Simulation summary

We ran r2SCAN+U on Li$_{2}$CrF$_{6}$ [#14] and found that its B$_{0}$ is 57 GPa.
When a (011) slab of Sc$_{6}$Ni$_{5}$ [#71] (top layer Sc, then Ni and Sc) is calculated with r2SCAN, the workfunction is 3.08 eV.
When triclinic Sr$_{2}$MgMoO$_{6}$ is calculated with r2SCAN, the lowest Γ-point phonon frequency excluding acoustic modes (imaginary reported as negative) is 33.52 cm-1.
When NiPdCuSn [F-43m] is calculated with r2SCAN, the D(E$_{F}$) is 0.44 per eV per atom.
We ran vdW-DF3-opt2 on Pd3Si [Pnma] and found that its cell volume per atom is 14.5 A^3/atom.
We ran r2SCAN on ZnS2 [Pa-3] (at 300 K) and found that its median mean free path Λ of thermal energy carriers is 60 nm, its median velocity of the phonons responsible for heat conduction is 3.3 km/s and its median relaxation time of heat-carrying phonons is 12 ps.
When Y$_{6}$BiSe$_{3}$S$_{2}$ [#12] is calculated with r2SCAN, the PDOS(E$_{F}$) of yttrium 4d orbitals per eV per atom of Y is 0.72, the PDOS(E$_{F}$) of bismuth 6s orbitals per eV per atom of Bi is 0.005, the PDOS(E$_{F}$) of bismuth 6p orbitals per eV per atom of Bi is 0.11, the PDOS(E$_{F}$) of selenium 4p orbitals per eV per atom of Se is 0.074 and the PDOS(E$_{F}$) of sulfur 3p orbitals per eV per atom of S is 0.057.
We ran PBEsol on MgSc$_{2}$Rh [#123] (on the lattice of MgSc2Co) and found that its DOS near E$_{F}$ (about ±0.2 eV) is 0.688 states/eV per atom.
When Cu$_{3}$Zn$_{2}$Al [#65] is calculated with r2SCAN with the coupling to phonons, the electronic heat capacity coefficient γ$_{el}$ (r2SCAN functional) is 3.65 mJ/(mol K²).
We ran r2SCAN+rVV10 on Mo3Te2Se7Br10 [P-1] and found that its formation energy relative to the convex hull is 1 meV per atom, its atomization energy per atom is 3.10 eV atom⁻¹, its density is 4.61 g/cm³ and its formation energy E$_{f}$ calculated with spin–orbit coupling (SOC) is -0.515 eV atom⁻¹.
When InGa$_{3}$Te$_{3}$S [#156] (+2% biaxial strain in the (0001) plane, other dimensions held) is calculated with rVV10, the lowest Γ-point phonon frequency excluding acoustic modes (imaginary reported as negative) is 15.57 cm-1.
When KMnP [#129] (at 600 K) is calculated with r2SCAN, the phonon frequency below which 50% of the heat is carried for a grain size of 100 nm is 71 cm-1 and the phonon frequency below which 90% of the heat is carried for a grain size of 100 nm is 134 cm-1.
We ran r2SCAN+D4 on RbMgTlF4 [I4mm] and found that its lowest Γ-point phonon frequency excluding acoustic modes (imaginary reported as negative) is 54.52 cm-1, its ⟨ε$_{∞}$⟩ is 2.639, its long-wavelength refractive index n$_{∞}$ averaged over polarisation directions is 1.624 and its extraordinary minus ordinary refractive index is -0.054.
When Sr$_{3}$Mn$_{2}$O$_{6}$ [#139] is calculated with r2SCAN+U, the electron eff. mass (ab plane) is 0.76 mₑ.
We ran r2SCAN+U+rVV10 on SrMn$_{3}$Br$_{8}$ [#166] and found that its principal component of the electric field gradient at the strontium site is 2.43 ×10²¹ V/m², its (V$_{xx}$ − V$_{yy}$)/V$_{zz}$ at the Sr site is 0.00, its Sr NQCC (absolute value) is 17.9 MHz, its highest-frequency Sr NQR line is 2.98 MHz, its principal component of the electric field gradient at the manganese site is 1.41 ×10²¹ V/m² and its (V$_{xx}$ − V$_{yy}$)/V$_{zz}$ at the Mn site is 0.85.
When MgZnMnF6 [P-31c] is calculated with HSE06, the magnitude of the largest Mn magnetic moment within atomic spheres is 4.33 μ_B.